Computed values

We ran PBEsol on BGa₄P₄Sb (#160) and found that its formation energy is -0.1 eV per atom.
We ran r2SCAN+rVV10 on La₆GeSb₂Se₃ (#12) and found that its states at the Fermi level per eV per atom of its element (Se 4p) is 0.048.
When La₃GaTe₆ (#36) is calculated with r2SCAN+rVV10 shifted to the HSE06 gap, the calculated onset above band gap is 0.20 eV, the onset of direct absorption at 10 per μm is 2.45 eV, the direct absorption at 589 nm is 5.2 per μm and the efficiency of an ideal solar cell 0.5 μm thick by direct absorption is 23.5 %.
We ran r²SCAN on SmTbN2 (R-3m) and found that its electron effective mass is 0.16 electron masses.
When Se₃O₄ (#152) is calculated with r2SCAN+rVV10, the volume is 18 Å³ per atom.
We ran r²SCAN on Tl₂GeF₄ (#42) and found that its field gradient Vzz (Tl) is 5.26 ×10²¹ V/m², its field gradient's asymmetry (Tl) is 0.26, its field gradient Vzz (Ge) is -17.8 ×10²¹ V/m², its field gradient's asymmetry (Ge) is 0.27, its quadrupole coupling size (Ge) is 84.2 MHz and its highest NQR line (Ge) is 13.9 MHz.
We ran r2SCAN+U on LaNiB3O7 (Cmme) and found that its electron density of states mass is 9.2 m_e, its effective density of conduction states at 300 K is 7e+20 per cm³, its distance to the next conduction band of its spin is 0.00 eV, its hole mass is 13 m_e, its hole density of states mass is 12 m_e and its effective density of valence states at 300 K is 1e+21 per cm³.
We ran r2SCAN with HSE06 band edges on Cd/InAs (001) (remark: this method failed a lab check: a barrier's change between two contacts on one III–V crystal; this method failed a lab check: a barrier's change between two nitrides or other such compounds on Si or Ge) and found that its electron barrier is -0.23 eV and its hole barrier is 0.48 eV.